Q: What does r²SCANh give for SrGa₂As₂O [Pmn2₁, #31]?
A: The cell volume (Z = 2) is 259.3 Å³.